First-principles data

Crystal, Symmetry, System, Method, Remark, Result
AgMg2InS4, I-42m, electrons, r²SCAN + SOC, -, thermopower S with 1e+18 carriers/cm³ at 900 K -460 μV K⁻¹; thermopower S with 1e+19 carriers/cm³ at 900 K -266 μV K⁻¹; thermopower S with 1e+20 carriers/cm³ at 900 K -104 μV K⁻¹
Ge3Si13, "P1, no. 1", n-type carriers, r²SCAN + SOC, "The undoped crystal's own electrons and holes change the coefficient by 10 μV/K or more up to 10¹⁹ per cm³ at 900 K, and the second set's often at heavier doping and lower temperature too. Those values hang on the gap, and on giving electrons and holes the same relaxation time. r2SCAN usually makes a gap too narrow. HSE06 gives these bands a gap of 1.07 eV", thermopower S with 1e+18 carriers/cm³ at 900 K -206 μV K⁻¹; thermopower S with 1e+19 carriers/cm³ at 900 K -431 μV K⁻¹; thermopower S with 1e+20 carriers/cm³ at 900 K -258 μV K⁻¹; thermopower S with 1e+21 carriers/cm³ at 900 K -100 μV K⁻¹
TlAgS, Pnma, holes, r²SCAN + SOC, "The undoped crystal's own electrons and holes change the coefficient by 10 μV/K or more up to 10¹⁸ per cm³ at 600 K and up to 10¹⁹ at 900 K, and the second set's often at heavier doping and lower temperature too. Those values, of which some even have their sign reversed, hang on the gap, and on giving electrons and holes the same relaxation time. r2SCAN usually makes a gap too narrow. HSE06 gives these bands a gap of 0.98 eV", thermopower S with 1e+18 carriers/cm³ at 900 K -5 μV K⁻¹; thermopower S with 1e+19 carriers/cm³ at 900 K 370 μV K⁻¹; thermopower S with 1e+20 carriers/cm³ at 900 K 283 μV K⁻¹; thermopower S with 1e+21 carriers/cm³ at 900 K 124 μV K⁻¹
WO3, "Cmcm, no. 63", n-type carriers, r²SCAN + SOC, -, thermopower S with 1e+18 carriers/cm³ at 900 K -668 μV K⁻¹; thermopower S with 1e+19 carriers/cm³ at 900 K -471 μV K⁻¹; thermopower S with 1e+20 carriers/cm³ at 900 K -282 μV K⁻¹; thermopower S with 1e+21 carriers/cm³ at 900 K -110 μV K⁻¹
SrZrAs2O8, "C2/m, no. 12", n-type carriers, r²SCAN + SOC, -, thermopower S with 1e+18 carriers/cm³ at 900 K -669 μV K⁻¹; thermopower S with 1e+19 carriers/cm³ at 900 K -471 μV K⁻¹; thermopower S with 1e+20 carriers/cm³ at 900 K -274 μV K⁻¹; thermopower S with 1e+21 carriers/cm³ at 900 K -91 μV K⁻¹
CuAu-ordered GaAlAs2, P-4m2, holes, HSE06 + SOC, -, thermopower S with 1e+18 carriers/cm³ at 900 K 649 μV K⁻¹; thermopower S with 1e+19 carriers/cm³ at 900 K 451 μV K⁻¹; thermopower S with 1e+20 carriers/cm³ at 900 K 263 μV K⁻¹; thermopower S with 1e+21 carriers/cm³ at 900 K 116 μV K⁻¹
chalcopyrite ZnSiN2, -, holes in the valence band, r²SCAN + SOC, -, thermopower S with 1e+18 carriers/cm³ at 900 K 841 μV K⁻¹; thermopower S with 1e+19 carriers/cm³ at 900 K 643 μV K⁻¹; thermopower S with 1e+20 carriers/cm³ at 900 K 446 μV K⁻¹; thermopower S with 1e+21 carriers/cm³ at 900 K 256 μV K⁻¹
V4Ag2SrO12, "P4/nbm, no. 125", holes in the valence band, HSE06 + SOC, "The holes are so heavy that they may hop rather than move in bands, which the calculation assumes", thermopower S with 1e+18 carriers/cm³ at 900 K 803 μV K⁻¹; thermopower S with 1e+19 carriers/cm³ at 900 K 605 μV K⁻¹; thermopower S with 1e+20 carriers/cm³ at 900 K 406 μV K⁻¹; thermopower S with 1e+21 carriers/cm³ at 900 K 205 μV K⁻¹